Calculations on the orthorhombic MoAl2(001) surface [Fddd] with r²SCAN yield a vacuum work function of 4.3 eV.

With r²SCAN, we obtain for the tetragonal RhPt4(110) surface [I4/m] (terminated by a half layer of Rh over Pt) a vacuum work function of 5.0 eV.

With r²SCAN, we obtain for the (100) surface of Hf2TiPd4As4 [Pm] (ending in Pd over As, As, Pd, Hf, Hf, Pd, As, As, Pd and Ti) a vacuum work function of 5.0 eV.

With vdW-DF3-opt1, we obtain for the hexagonal NbMoRuC(11-20) surface [P-6m2] (4.5 Å film) a vacuum work function of 4.2 eV.

With r²SCAN, we obtain for the tetragonal YCrO4(110) surface [I41/amd] (terminated by 2 O over YCr) a vacuum work function of 5.0 eV.

Calculations on the tetragonal CaMn4Al8(110) surface [I4/mmm] (terminated by CaMn2 over 2 Al, 2 Al and 2 Mn) with r²SCAN yield a vacuum work function of 3.3 eV.

Calculations on the (101) surface of Hf2Mo2C3 [C2/m] with r²SCAN yield a vacuum work function of 3.8 eV.

With r2SCAN+rVV10, we obtain for the tetragonal ScCd2Sn(112) surface [P4/mmm] a vacuum work function of 3.9 eV.